Simulation summary

CaAg2PuS4 [I-4m2] / r2SCAN meta-GGA / nearest neighbours (Pu–S) 2.72 Å / nearest neighbours (Ag–S) 2.73 Å / nearest neighbours (Ca–S) 2.74 Å
Na2Hg7 [R-3m], ISPIN = 1 / r2SCAN meta-GGA / bulk modulus 27 GPa